Calculated properties

When tetragonal uranium disilicide is calculated with HSEsol, the conventional cell volume (Z = 4) is 220.6 Å³ and the volume per atom is 18.38 Å³. When Y2NiSb (Pnma) is calculated with r2SCAN meta-GGA, the conventional cell volume (Z = 4) is 387.2 Å³. When Y3LuZn4P4O4 (Pm) is calculated with MACE-MPA-0+D3(BJ) (machine-learned potential), the conventional cell volume (Z = 1) is 259.0 Å³. We ran DFT (PBEsol) on ordered Hf0.5Ti0.5B (Pmn21, No. 31) and found that its conventional cell volume (8 atoms) is 92.57 Å³ and its volume per atom is 11.57 Å³. We ran DFT (PBEsol) on Na2TlInBr4 (Imma) and found that its conventional cell volume is 975.3 Å³, its number of formula units Z is 4 and its volume per atom is 30.48 Å³. We ran r²SCAN+rVV10 on AcSb (Fm-3m, No. 225) and found that its conventional cell volume (8 atoms) is 310.6 Å³. When Cu2SrO3 (Cmmm, No. 65) is calculated with r2SCAN meta-GGA, the conventional cell volume is 158.3 Å³ and the number of formula units Z is 2. When SnO (tin monoxide) (Pmn21, No. 31) is calculated with optB88-vdW (remark: doubtful: it relaxed to a cell whose proportions differ from the given one's by over 8%), the conventional cell volume (Z = 2) is 76.43 Å³. We ran PET-OMat-S (machine-learned potential) on Ga3PAsSb (P3m1, No. 156) and found that its conventional cell volume (Z = 1) is 148.9 Å³. We ran SCAN on L12 Ni3Ge and found that its conventional cell volume is 43.58 Å³ and its number of formula units Z is 1. When spinel MnFe2O4 (Fd-3m, No. 227) is calculated with DFT (PBEsol) (remark: not the ground state; doubtful), the conventional cell volume (Z = 8) is 537.9 Å³ and the volume per atom is 9.606 Å³. When Hf2CPo (P63/mmc) is calculated with r2SCAN meta-GGA, the conventional cell volume (Z = 2) is 147.4 Å³ and the volume per atom is 18.42 Å³.